First-principles data

Formula, Space group, Method, Volume of the unit cell (Z = 4) [Å³]
Ni3Sn2Bi, Cmcm, BEEF-vdW, 447.4